| Compound | Symmetry | Functional | Result |
|---|---|---|---|
| CsRbPb2I6 | Pmn21 | LDA | unit cell volume 805.9 Å³; number of formula units Z 2; volume per atom 40.30 Å³ |
| TiSi2O6 | C2/c | r²SCAN | volume of the unit cell 419.4 Å³; number of formula units Z 4 |
| La2Pd5Al3 | Ibam | r²SCAN | volume of the conventional unit cell (Z = 4) 778.4 Å³ |
| Cs2HAuI6 | No. 139 | GGA-PBEsol | volume of the conventional unit cell (20 atoms) 773.3 Å³ |
| CaCeReH6 | No. 216 | r²SCAN | cell volume 397.8 Å³; number of atoms in the cell 36; volume per atom 11.05 Å³ |
| LaNiPtGa | R3m | r²SCAN+rVV10 | cell volume V (hexagonal axes, Z = 3) 233.6 Å³ |
| Sr2ScVO6 | No. 12 | r²SCAN | unit-cell volume (Z = 2) 243.8 Å³ |
| Sr2PtO4 | No. 65 | SevenNet-l3i5 (machine-learned potential) | unit-cell volume 241.7 Å³; number of atoms in the cell 14 |
| Ba2ZnSb2 | No. 72 | r²SCAN+rVV10 | unit cell volume (Z = 4) 710.0 Å³ |
| Sr2Ag2SeSF2 | R3m | r²SCAN+rVV10 | unit-cell volume (hexagonal axes) 492.2 Å³; number of atoms in the cell 24 |
| YInSe3 | No. 62 | r²SCAN+rVV10 | cell volume V (20 atoms) 520.0 Å³ |
| W3MoO12 | No. 75 | PET-OMat-S (machine-learned potential) | cell volume V (16 atoms) 226.9 Å³ |
| NaSrZnBi | No. 44 | r²SCAN | cell volume (Z = 2) 237.7 Å³ |
| Li6CrH8 | Fm-3m | r²SCAN | conventional cell volume (60 atoms) 529.8 Å³; volume per atom 8.830 Å³ |
| La3ZrSb5 | No. 193 | r²SCAN+rVV10 | conventional cell volume (18 atoms) 512.3 Å³ |
| GeSi5C6 | No. 156 | PET-OMAD-S+D3(BJ) (machine-learned potential) | volume of the unit cell 125.0 Å³; number of formula units Z 1; volume per atom 10.41 Å³ |
| Hg7Se2Te5 | No. 160 | PET-MAD-S 1.6 (machine-learned potential) | unit cell volume (hexagonal axes, 42 atoms) 1423 Å³ |
| MoFeSn | No. 194 | PET-OMat-S (machine-learned potential) | cell volume 94.61 Å³; number of atoms in the cell 6 |
| Cu2SnS2Te | No. 44 | PET-OMat-S (machine-learned potential) | unit cell volume (12 atoms) 276.9 Å³ |
| La3Tb2Mg3 | No. 224 | GGA-PBE | cell volume V (Z = 2) 497.4 Å³ |
| chalcopyrite ZnGeAs2 | No. 122 | vdW-DF2 | volume of the unit cell (Z = 4) 412.8 Å³ |
| InAl3Sb2As2 | No. 160 | GAM | cell volume (hexagonal axes, 24 atoms) 699.0 Å³ |
| TaAuAl | P63/mmc | HSE | conventional cell volume (Z = 2) 99.25 Å³ |
| eta-Ti3N2 | No. 166 | r²SCAN | unit-cell volume (hexagonal axes) 167.2 Å³; number of formula units Z 3 |
| Cd2Hg2SSe2Te | Amm2 | PET-OMat-S (machine-learned potential) | volume of the unit cell 495.0 Å³; number of formula units Z 2 |
| AlIrO4 | No. 65 | r²SCAN | unit cell volume 118.2 Å³; number of formula units Z 2 |
| Ga4Sb3As | No. 215 | PET-OMat-S (machine-learned potential) | cell volume V 227.3 Å³; number of atoms in the cell 8; volume per atom 28.41 Å³ |
| Al5P4Sb | I-4 | GFN1-xTB (tight binding) | volume of the conventional unit cell 437.1 Å³; number of atoms in the cell 20 |
| Na3TlO2 | No. 62 | r²SCAN | conventional cell volume 408.0 Å³; number of formula units Z 4; volume per atom 17.00 Å³ |
| post-perovskite MgSiO3 | - | SevenNet-0 (machine-learned potential) | cell volume 167.6 Å³; number of atoms in the cell 20 |
| RbNa2AsS4 | No. 121 | r²SCAN+rVV10 | unit cell volume (Z = 2) 420.5 Å³ |
| Hf2Nb2Ga | No. 139 | HISS | volume of the unit cell (Z = 2) 189.8 Å³ |